Computed values

We ran r²SCAN+rVV10 on the potassium lead chloride K$_2$Pb$_5$Cl$_{12}$ in No. 12 and found that its volume of the unit cell is 1140 Å³ and its number of atoms in the cell is 38.
When AgMg2GaS4 in Pmn21 is calculated with r2SCAN, the volume of the unit cell (16 atoms) is 354.9 Å³ and the volume per atom is 22.18 Å³.
We ran r²SCAN+rVV10 on As1 Sc5 Te5 in No. 12 and found that its volume of the unit cell (22 atoms) is 572.7 Å³ and its volume per atom is 26.03 Å³.
When SrPdH4 in Immm is calculated with MACE-MPA-0 (machine-learned potential), the volume of the unit cell (Z = 2) is 151.6 Å³ and the volume per atom is 12.63 Å³.
We ran PBEsol on Ce2AgAuSn2 in P3m1 and found that its volume of the unit cell (Z = 1) is 144.0 Å³.
We ran r2SCAN on PbNb(PO4)2 in C2/m and found that its volume of the unit cell (Z = 2) is 333.4 Å³.
When Ag2 As1 S3 in No. 44 is calculated with PBEsol, the volume of the unit cell is 258.2 Å³ and the number of formula units Z is 2.
When RbFeO2 in Ima2 is calculated with r²SCAN+U+rVV10, the volume of the unit cell is 267.7 Å³ and the number of formula units Z is 4.
We ran EAM (force field) on Ti2WPt in Fm-3m and found that its volume of the unit cell (16 atoms) is 269.1 Å³ and its volume per atom is 16.82 Å³.
We ran r2SCAN on the lanthanum iron silicide LaFe$_3$Si$_2$ in No. 194 and found that its volume of the unit cell (12 atoms) is 196.1 Å³.
When CaCO3 in R32 is calculated with optB86b-vdW, the volume of the unit cell (hexagonal axes) is 186.4 Å³, the number of formula units Z is 3 and the volume per atom is 12.43 Å³.
We ran r2SCAN on GeS (germanium(II) sulfide) in No. 186 and found that its volume of the unit cell is 116.7 Å³, its number of formula units Z is 2 and its volume per atom is 29.18 Å³.
When ZrSnO4 in P21/c is calculated with SevenNet-0 (machine-learned potential), the volume of the unit cell is 156.1 Å³, the number of formula units Z is 2 and the volume per atom is 13.01 Å³.
When the lithium cobalt oxide Li$_5$Co$_3$O$_8$ in No. 12 is calculated with r²SCAN+U, the volume of the unit cell (Z = 2) is 252.8 Å³.
We ran r2SCAN on intermetallic Co$_{15}$Ga$_{17}$ in No. 139 and found that its volume of the unit cell is 763.5 Å³ and its number of formula units Z is 2.
When the cobalt aluminum silicide Co$_5$Al$_4$Si in No. 123 is calculated with r2SCAN (remark: doubtful), the volume of the unit cell (10 atoms) is 111.4 Å³ and the volume per atom is 11.14 Å³.
When intermetallic LiAg$_3$ in No. 221 is calculated with PBE, the volume of the unit cell is 68.16 Å³, the number of atoms in the cell is 4 and the volume per atom is 17.04 Å³.
We ran r2SCAN on Ge2 O8 Ta1 Y1 in No. 119 and found that its volume of the unit cell (Z = 2) is 284.7 Å³ and its volume per atom is 11.86 Å³.
When PbBi2S4 in Pnma is calculated with vdW-DF3-opt2, the volume of the unit cell is 698.3 Å³ and the number of atoms in the cell is 28.
When the silver cadmium iodide AgCdI$_3$ in No. 9 is calculated with HSE06, the volume of the unit cell is 831.8 Å³ and the number of formula units Z is 4.
When Ba3OS2 in P-3m1 is calculated with mBEEF, the volume of the unit cell is 174.1 Å³ and the number of formula units Z is 1.
When Cu$_2$C$_3$N$_3$H$_3$I$_2$ in No. 36 is calculated with r2SCAN, the volume of the unit cell is 832.5 Å³ and the number of formula units Z is 4.
When Au (gold) in No. 139 is calculated with CHGNet 0.3.0 (machine-learned potential), the volume of the unit cell (2 atoms) is 36.38 Å³.
When Ca1 F1 Nb1 O2 in No. 40 is calculated with r2SCAN, the volume of the unit cell (Z = 8) is 518.4 Å³ and the volume per atom is 12.96 Å³.